Crystal & Symmetry & Case & Theory & Ir isomer shift δ (vs. Ir metal) [mm/s] \\
\hline
Sr₄IrCl₃ (strontium iridium chloride) & P2/c, no. 13 & 193Ir Mössbauer resonance & r2SCAN+rVV10 & 2.36 \\
Hf3Ir2Ga3 & P-62m & 193Ir Mössbauer spectrum & DFT (r2SCAN) & 1.78 \\
LaIrAs$_{2}$ & R$\bar{3}$m & iridium-193 Mössbauer spectra & DFT (r2SCAN) & -0.69 \\
SrCoIrP2 & I-4m2 & 193Ir Mössbauer spectrum & DFT (r2SCAN) & 0.26 \\
BaAg$_{2}$IrBr$_{8}$ & P$\bar{1}$ & iridium-193 Mössbauer spectra & r2SCAN+rVV10 & -1.61 \\
Sr$_{2}$Ir$_{3}$Sn & R$\bar{3}$m & iridium-193 Mössbauer spectra & DFT (r2SCAN) & 0.21 \\
Ca$_{2}$RuIrGe$_{2}$ & Ibam & iridium-193 Mössbauer spectra & DFT (r2SCAN) & -0.42 \\
Mg2IrZn & Pmmn & 193Ir Mössbauer spectrum & DFT (r2SCAN) & 0.54 \\
La$_{2}$Ir & P$\bar{3}$m1 & iridium-193 Mössbauer spectra & r2SCAN+rVV10 & 3.84 \\
MgHfIrIn & P4mm & 193Ir Mössbauer spectrum & DFT (r2SCAN) & 0.79 \\
Hf3IrCu2 & P-3m1 & 193Ir Mössbauer spectrum & DFT (r2SCAN) & 2.29 \\
YIr₂CuB (yttrium iridium copper boride) & P4/mmm, no. 123 & 193Ir Mössbauer resonance & DFT (r2SCAN) & 0.28 \\
CaRuIrP2 & I-4m2 & 193Ir Mössbauer spectrum & DFT (r2SCAN) & -0.54 \\
Ir₂CuB (iridium copper boride) & Cmcm, no. 63 & 193Ir Mössbauer resonance & DFT (r2SCAN) & -0.56 \\
Hf$_{2}$MnIr & P4/mmm & iridium-193 Mössbauer spectra & DFT (r2SCAN) & 1.78 \\
ScHfIrGa & P4mm & iridium-193 Mössbauer spectra & DFT (r2SCAN) & 1.29 \\
FeRh$_{4}$Ir$_{4}$ & I4/mmm & iridium-193 Mössbauer spectra & DFT (r2SCAN) & 0.58 \\
BaCuIrO₅ (barium copper iridium oxide) & C2/c, no. 15 & 193Ir Mössbauer resonance & DFT (r2SCAN) & 0.56 \\